Computed values

## HfPtAl$_2$ [Cmcm]
r²SCAN results
unit cell volume: 269.3 Å³
number of atoms in the cell: 16
volume per atom: 16.83 Å³

## CdH$_{12}$TeO$_9$ [R3]
r²SCAN results
unit cell volume (hexagonal axes, 69 atoms): 653.3 Å³

## VS [Pnma]
PBEsol results
unit cell volume (Z = 4): 104.1 Å³

## PtAu$_4$ [I4/m]
r2SCAN+SOC results
unit cell volume (10 atoms): 168.9 Å³

## zinc-blende HgSe
vdW-DF3-opt2 results
unit cell volume (8 atoms): 238.2 Å³

## Sm$_2$Ge$_2$O$_7$ [P4$_1$2$_1$2]
r²SCAN results
unit cell volume (44 atoms): 607.2 Å³

## Al$_2$GeS [I$\bar{4}$2d]
optB88-vdW results
unit cell volume: 359.8 Å³
number of atoms in the cell: 16
volume per atom: 22.49 Å³

## BaSrSbI [R3m]
r2SCAN+SOC results
unit cell volume (hexagonal axes, 12 atoms): 519.7 Å³
volume per atom: 43.31 Å³